1. KNaPbN2 (P-4m2): PET-MAD-S 1.6 (machine-learned potential) unit cell volume 104.7 Å³, number of atoms in the cell 5
2. orthorhombic Cs2CuPdO4 (Amm2, No. 38): r2SCAN meta-GGA unit cell volume (16 atoms) 369.4 Å³
3. AgCd2InSe4 (Cm): r2SCAN meta-GGA unit cell volume (16 atoms) 455.8 Å³, volume per atom 28.48 Å³
4. MnF4 (I4/mmm): DFT (PBE) unit cell volume 145.9 Å³, number of formula units Z 2
5. HgZnTe2 (Pm): DFT (PBEsol) unit cell volume 497.2 Å³, number of formula units Z 4
6. hexagonal TiNbMo2N4 (P-6m2, No. 187): r2SCAN meta-GGA unit cell volume (Z = 1) 80.98 Å³, volume per atom 10.12 Å³
7. monoclinic La3Rh4Sn2 (C2/m, No. 12): r2SCAN meta-GGA unit cell volume (Z = 2) 410.8 Å³
8. Na3InCl6 (R3): HSE06 hybrid DFT unit cell volume (hexagonal axes, Z = 3) 765.6 Å³